At the DFT (r2SCAN) level, SrBiO2(NO3) (space group Cm) shows a unit cell volume of 479.7 Å³ and a number of formula units Z of 4.

At the DFT (PBEsol) level, Si4Se5O (space group C2/m) shows a unit cell volume of 378.9 Å³ and a number of formula units Z of 2.

According to GFN1-xTB (tight binding), SC16 GaAs has a unit cell volume of 353.5 Å³ and a number of formula units Z of 8.

At the DFT (r2SCAN) level, Ti2NiPdCu2In2 (space group P-4m2) shows a unit cell volume (8 atoms) of 120.3 Å³.

According to DFT (PBEsol), Sc3Pd2Zn3 (space group P-62m) has a unit cell volume of 140.4 Å³ and a number of formula units Z of 1.

According to PET-OMat-S (machine-learned potential), BaMnSb2 (space group I4/mmm) has a unit cell volume of 488.7 Å³ and a number of atoms in the cell of 16.

At the DFT (r2SCAN) level, KH2PO2 (space group C2/c) shows a unit cell volume of 337.9 Å³ and a number of atoms in the cell of 24.

At the DFT (r2SCAN) level, FeN (space group P42/mnm) shows a unit cell volume of 92.56 Å³ and a number of formula units Z of 4.

According to DFT (r2SCAN), Ti4Fe3Ir (space group P4/mmm) (remark: doubtful) has a unit cell volume of 108.9 Å³, a number of atoms in the cell of 8 and a volume per atom of 13.61 Å³.

At the DFT (LDA) level, ZrTiSi (space group R3m) shows a unit cell volume (hexagonal axes) of 166.8 Å³ and a number of atoms in the cell of 9.

According to r²SCAN0, B2 TiRu (space group Pm-3m) has a unit cell volume (2 atoms) of 28.44 Å³.

At the r²SCAN+rVV10 level, Al3NTe3 (space group P63/m) shows a unit cell volume of 401.2 Å³ and a number of atoms in the cell of 14.

At the DFT (PBEsol) level, Ga4N3P (space group Amm2) shows a unit cell volume of 214.2 Å³, a number of atoms in the cell of 16 and a volume per atom of 13.39 Å³.

At the DFT (PBEsol) level, Cd2Sn2HgTe5 (space group P-1) shows a unit cell volume (Z = 1) of 284.0 Å³ and a volume per atom of 28.40 Å³.

At the DFT (PBE) level, BiSbSe3 (space group Pnma) shows a unit cell volume of 606.3 Å³ and a number of atoms in the cell of 20.

According to PET-MAD-S 1.6 (machine-learned potential), PdSn (space group Pnma) has a unit cell volume of 156.5 Å³ and a number of formula units Z of 4.